First-principles data

formula & symmetry & functional & conventional cell volume [Å³] & number of atoms in the cell & volume per atom [Å³] \\
\hline
KCuCo2Se3 & Fmmm & DFT (r2SCAN) & 1273 & 56 & 22.73 \\